According to r2SCAN+rVV10, Rb3VSe4 (space group Pnma) has a reaction energy for release of solid selenium of 1.49 eV per Se atom and a weight loss as selenium in the first decomposition step of 9.5 %. According to r2SCAN+rVV10, NaPSe5Th3 (space group Pmn21) (remark: the crystal is unstable) has a reaction energy for release of solid selenium of 0.73 eV per Se atom.